Task: estimate the HSE03 result for Ti2Fe2Rh2InAl in P-4m2.
Answer: volume of the conventional unit cell (8 atoms) 109.9 Å³

Q: What does r2SCAN meta-GGA give for hexagonal dipraseodymium trioxide?
A: The volume of the conventional unit cell is 79.95 Å³ and the number of formula units Z is 1.

Task: estimate the GGA-PBE result for In2Te2S in Cm.
Answer: volume of the conventional unit cell 347.2 Å³ and number of formula units Z 2

Task: estimate the GGA-PBEsol result for rutile germanium(IV) oxide.
Answer: volume of the conventional unit cell 56.52 Å³, number of formula units Z 2 and volume per atom 9.420 Å³

Q: What does GGA-PBEsol give for tetragonal Cu₂PtRh in P4/mmm, no. 123?
A: The volume of the conventional unit cell is 51.55 Å³ and the number of formula units Z is 1.

Q: What does PBE+D3(BJ) give for trigonal Al₂NP in P3m1, no. 156?
A: The volume of the conventional unit cell (12 atoms) is 162.3 Å³.

Q: What does r2SCAN meta-GGA give for tetragonal AgCa₂Ge in P4/mmm, no. 123?
A: The volume of the conventional unit cell is 96.12 Å³ and the number of atoms in the cell is 4.

Task: estimate the HSEsol result for dmitryivanovite (calcium monoaluminate).
Answer: volume of the conventional unit cell (Z = 8) 685.4 Å³

Task: estimate the r2SCAN meta-GGA result for Ga3Al5O12 in R3.
Answer: volume of the conventional unit cell (hexagonal axes) 534.6 Å³ and number of formula units Z 3

Q: What does r2SCAN meta-GGA give for tetragonal Ga₅Pt in I4/mcm, no. 140?
A: The volume of the conventional unit cell (Z = 4) is 411.1 Å³.

Q: What does TM give for MgBeZn2S4 in P3m1 (remark: doubtful: the cell isn't fully relaxed)?
A: The volume of the conventional unit cell is 150.5 Å³ and the number of atoms in the cell is 8.

Task: estimate the PET-OMat-S (machine-learned potential) result for orthorhombic Ag₄In₃Sb in Cmmm, no. 65.
Answer: volume of the conventional unit cell (Z = 2) 379.0 Å³

Task: estimate the r2SCAN meta-GGA result for monoclinic Ca₃Cu₂Ge₄ in C2/m, no. 12.
Answer: volume of the conventional unit cell 363.4 Å³ and number of atoms in the cell 18

Q: What does HSE06 hybrid DFT give for SnGeO4 in Cmmm?
A: The volume of the conventional unit cell is 127.4 Å³, the number of formula units Z is 2 and the volume per atom is 10.61 Å³.

Task: estimate the DFT-LDA result for Cu2ZnIn2Se3S2 in Cm.
Answer: volume of the conventional unit cell 437.4 Å³ and number of atoms in the cell 20

Q: What does r2SCAN meta-GGA give for tetragonal MoW₂ in I4/mmm, no. 139?
A: The volume of the conventional unit cell is 94.91 Å³, the number of formula units Z is 2 and the volume per atom is 15.82 Å³.

Task: estimate the r2SCAN+rVV10 result for tetragonal Ga₂GeSe in I4̄2d, no. 122.
Answer: volume of the conventional unit cell 375.7 Å³ and number of atoms in the cell 16

Q: What does MACE-MPA-0 (machine-learned potential) give for trigonal Mo₂Ta in P3̄m1, no. 164?
A: The volume of the conventional unit cell is 49.33 Å³ and the number of atoms in the cell is 3.

Task: estimate the PET-OMAD-S (machine-learned potential) result for tetragonal Al₄NbTi₃ in P4/mmm, no. 123.
Answer: volume of the conventional unit cell (8 atoms) 127.3 Å³

Q: What does r2SCANh give for orthorhombic BaGa₂O₃S in Imm2, no. 44?
A: The volume of the conventional unit cell (28 atoms) is 486.9 Å³.

Q: What does rev-vdW-DF2 give for monoclinic I₄PdPt in P2₁, no. 4?
A: The volume of the conventional unit cell (12 atoms) is 382.7 Å³.

Q: What does SevenNet-l3i5+D3(BJ) (machine-learned potential) give for PAsO4 in Pnma?
A: The volume of the conventional unit cell is 302.4 Å³, the number of formula units Z is 4 and the volume per atom is 12.60 Å³.

Q: What does GGA-PBEsol give for monoclinic ordered Hf₀.₅Ti₀.₅O₂ in C2/m, no. 12?
A: The volume of the conventional unit cell (24 atoms) is 301.0 Å³ and the volume per atom is 12.54 Å³.

Q: What does r2SCAN meta-GGA give for triclinic Au₅Cu₂Pd₂ in P1̄, no. 2?
A: The volume of the conventional unit cell is 141.4 Å³ and the number of formula units Z is 1.